Computed values

With r2SCAN+rVV10, we obtain for a neutral Mg vacancy in Cu2MgSiTe4 [I-42m] (Mg-rich) a formation energy E_f of 2.3 eV. With PBEsol, we obtain for neutral interstitial C in Sc8C2O [C2/m] (33-atom supercell, elemental reference states) a formation energy E_f of -1.9 eV.